First-principles data

## tetragonal Be1 C1 N2 [I-4m2]
the study of doping limits (r²SCAN, against HSE06's band edges) results
n-type doping limit below the conduction-band bottom: 1.47 eV
p-type doping limit above the valence-band top: 0.64 eV
higher doping limit: 1.47 eV